{"compound": "amorphous Al0.69Hf0.31O1.204N0.301", "method": "r²SCAN+rVV10", "remark": "a learned potential made the glass", "phonon entropy at 300 K [k_B per atom]": 1.86, "phonon zero-point energy [meV/atom]": 83.3}
{"compound": "hexagonal TiPd3", "space_group": "P6_3/mmc", "method": "r²SCAN", "hull distance [meV/atom]": 14, "atomization energy per atom [eV/atom]": 4.89, "N(EF) [per eV per atom]": 0.46, "bare Sommerfeld coefficient [mJ/(mol K²)]": 4.36, "mass per unit volume [g/cm^3]": 10.32}
{"compound": "MgNi7B3", "space_group": "I41/amd", "method": "r²SCAN", "hull distance [meV/atom]": 0.0, "atomization energy per atom [eV/atom]": 5.13, "N(EF) [per eV per atom]": 0.51, "bare Sommerfeld coefficient [mJ/(mol K²)]": 13.3, "mass per unit volume [g/cm^3]": 7.38}
{"compound": "CuNi2VS4", "space_group": "P-42m", "method": "PBEsol+DMFT", "electronic specific heat coefficient Cel/T [mJ/(mol K²)]": 71.376}
{"compound": "Ba2Pd2SbAs", "space_group": "P-6m2", "method": "r²SCAN+rVV10", "hull distance [meV/atom]": 14, "atomization energy per atom [eV/atom]": 4.23, "N(EF) [per eV per atom]": 0.68, "bare Sommerfeld coefficient [mJ/(mol K²)]": 9.54, "mass per unit volume [g/cm^3]": 6.80, "energy of formation including the spin-orbit interaction [eV/atom]": -1.028}
{"compound": "triclinic Hf7ZrO16", "space_group": "P-1", "method": "r²SCAN", "CV,m at 50 K [J/(mol K)]": 60, "CV,m at 100 K [J/(mol K)]": 175, "CV,m at 200 K [J/(mol K)]": 353, "CV,m at 298 K [J/(mol K)]": 451, "CV,m at 600 K [J/(mol K)]": 552, "CV,m at 1000 K [J/(mol K)]": 581}
{"compound": "rhombohedral Cs2InW3O12", "space_group": "R-3m", "method": "r²SCAN", "hull distance [meV/atom]": 91, "atomization energy per atom [eV/atom]": 5.60, "N(EF) [per eV per atom]": 0.47, "bare Sommerfeld coefficient [mJ/(mol K²)]": 19.8, "mass per unit volume [g/cm^3]": 6.51, "energy of formation including the spin-orbit interaction [eV/atom]": -2.159}
{"compound": "monoclinic La3Pt2Sn4", "space_group": "C2/m", "method": "r²SCAN", "hull distance [meV/atom]": 36, "atomization energy per atom [eV/atom]": 5.01, "N(EF) [per eV per atom]": 0.44, "bare Sommerfeld coefficient [mJ/(mol K²)]": 9.27, "mass per unit volume [g/cm^3]": 8.63, "energy of formation including the spin-orbit interaction [eV/atom]": -0.978}
{"compound": "V2CGa", "space_group": "R-3m", "method": "PBEsol+DMFT", "electronic specific heat coefficient Cel/T [mJ/(mol K²)]": 6.600}
{"compound": "TiSiSb", "space_group": "P4/nmm", "system": "(100) surface, 5.4 Å film", "method": "PBEsol+DMFT", "electronic specific heat coefficient Cel/T [mJ/(mol K²)]": 6.057}
{"compound": "orthorhombic TiGeO4", "space_group": "Cmmm", "system": "element: Ti", "method": "r²SCAN, harmonic, at constant volume", "Cv (r2SCAN, harmonic, T = 298 K) [J/(mol K)]": 106.2}
{"compound": "orthorhombic MgZn2Ga3", "space_group": "Cmmm", "method": "r²SCAN", "hull distance [meV/atom]": 90, "atomization energy per atom [eV/atom]": 2.19, "N(EF) [per eV per atom]": 0.30, "bare Sommerfeld coefficient [mJ/(mol K²)]": 4.32, "mass per unit volume [g/cm^3]": 6.09}